First-principles data

compound, space group, method, result
Rb2AuCuTe2, C2/m, DFT-PBEsol, unit-cell volume (Z = 2) 454.9 Å³; volume per atom 37.91 Å³
Si3GeSn2, #156, DFT-PBEsol, unit cell volume (Z = 2) 298.0 Å³
Li3MgRh4Zn4, #8, PET-OMat-S (machine-learned potential), volume of the unit cell 333.3 Å³; number of atoms in the cell 24
LaCuOS, #129, r²SCAN+rVV10, volume of the conventional unit cell (8 atoms) 133.1 Å³
MnAuZn2, Fm-3m, DFT-r2SCAN, unit cell volume 238.2 Å³; number of formula units Z 4
Y2HfB6, #166, DFT-r2SCAN, volume of the conventional unit cell (hexagonal axes) 305.6 Å³; number of atoms in the cell 27
La2CuIn2, #12, DFT-r2SCAN, unit cell volume 553.0 Å³; number of atoms in the cell 20
Cs2Na2OI2, #139, DFT-r2SCAN, unit cell volume (14 atoms) 493.2 Å³; volume per atom 35.23 Å³
YSO, #1, BLYP, volume of the unit cell 231.1 Å³; number of formula units Z 4
Sc6PtSe2, P-62m, SevenNet-0 (machine-learned potential), cell volume (Z = 1) 181.6 Å³; volume per atom 20.18 Å³
fcc W, -, EAM (force field), cell volume V 70.05 Å³; number of atoms in the cell 4; volume per atom 17.51 Å³
Ba2Ag, #166, DFT-r2SCAN, cell volume (hexagonal axes) 470.1 Å³; number of formula units Z 3; volume per atom 52.23 Å³